| Crystal | Symmetry | Case | Theory | Result |
|---|---|---|---|---|
| Cu2S4SnZn | No. 121 | neutral zinc vacancy (VZn), at the Zn-rich extreme | DFT (r2SCAN) | unrelaxed defect formation energy 2.47 eV; ΔM_net 0.0 Bohr magnetons |
| Zr3Zn3N | Fd-3m | neutral Zr vacancy, Zr-rich | DFT (r2SCAN) | unrelaxed defect formation energy 3.28 eV; ΔM_net 0.0 Bohr magnetons |
| BaNb7O9 | No. 123 | neutral barium vacancy (VBa), at the Ba-rich extreme | DFT (r2SCAN) | unrelaxed defect formation energy 4.92 eV; ΔM_net 0.0 Bohr magnetons |
| B6Cr2Pr | No. 71 | neutral chromium vacancy (VCr), at the Cr-rich extreme | DFT (r2SCAN) | unrelaxed defect formation energy 2.88 eV; change in the non-4f part of the net moment 1.4 Bohr magnetons |
| ordered ZnSe0.5S0.5 | No. 115 | neutral zinc vacancy (VZn), at the Zn-rich extreme | DFT (r2SCAN) | unrelaxed defect formation energy 4.30 eV; ΔM_net 0.0 Bohr magnetons |
| IrNiRuTa | No. 47 | neutral nickel vacancy (VNi), at the Ni-rich extreme | DFT (r2SCAN) | unrelaxed defect formation energy 2.99 eV |
| sperrylite (As2Pt) | - | neutral arsenic vacancy (VAs), at the As-rich extreme | DFT (r2SCAN) | unrelaxed defect formation energy 3.80 eV |
| AgCu4Zr | No. 216 | neutral zirconium vacancy (VZr), at the Zr-rich extreme | DFT (r2SCAN) | unrelaxed defect formation energy 2.85 eV; ΔM_net 0.0 Bohr magnetons |
| EuFMoO4 | No. 14 | neutral fluorine vacancy (VF), at the F-rich extreme | DFT (r2SCAN) | unrelaxed defect formation energy 2.94 eV; ΔM_net 1 Bohr magnetons |
| marcasite-type RuAs2 | Pnnm | neutral As vacancy, As-rich | DFT (r2SCAN) | unrelaxed defect formation energy 4.03 eV; ΔM_net 1 Bohr magnetons |
| antiperovskite InLa3N | - | neutral nitrogen vacancy (VN), at the N-rich extreme | r²SCAN+rVV10 | unrelaxed defect formation energy 4.45 eV |
| Ge2RhY | No. 71 | neutral yttrium vacancy (VY), 4i site at (0, 0, 0.21), Y-rich conditions | DFT (r2SCAN) | unrelaxed defect formation energy 4.50 eV; ΔM_net 0.0 Bohr magnetons |